Calculated properties

Formula & Symmetry & Theory & Result \\
\hline
Sn₃Ge₃Cl₁₆ & P1 & r²SCAN+rVV10 & cell volume 572.2 Å³; number of formula units Z 1 \\
Sr₃PtO₆ & R3̄ & r2SCAN & cell volume (hexagonal axes) 958.8 Å³; number of formula units Z 6; volume per atom 15.98 Å³ \\
KCu₄Bi₃ & P4/mmm & WC & cell volume 177.8 Å³; number of formula units Z 1; volume per atom 22.23 Å³ \\
Zn₂Cu₃NiSe₈ & Imm2 & PBEsol & cell volume 534.5 Å³; number of formula units Z 2 \\
Rb4SnPtBr12 & P-3m1 & SevenNet-0 (machine-learned potential) & cell volume (18 atoms) 672.0 Å³ \\
In₄Al₂N₃As₃ & P3m1 & PET-MAD-S 1.6 (machine-learned potential) & cell volume 235.2 Å³; number of atoms in the cell 12 \\
Ni₂GaS₄ & Fd3̄m & HSE06 & cell volume 916.6 Å³; number of atoms in the cell 56 \\
AgTaW₂Mo₄ & P4/mmm & EAM (force field) & cell volume 130.4 Å³; number of atoms in the cell 8; volume per atom 16.31 Å³ \\
Zr₂GeSiO₈ & Cmm2 & PET-OMat-S (machine-learned potential) & cell volume 261.4 Å³; number of formula units Z 2; volume per atom 10.89 Å³ \\
BaGaGeH & P3m1 & r2SCAN & cell volume (4 atoms) 85.83 Å³; volume per atom 21.46 Å³ \\
Co₅Mo₇N₁₂ & R3̄ & r2SCAN & cell volume (hexagonal axes) 694.8 Å³; number of atoms in the cell 72; volume per atom 9.650 Å³ \\
TiTaMo₅ & Fmm2 & r2SCAN & cell volume 447.5 Å³; number of atoms in the cell 28 \\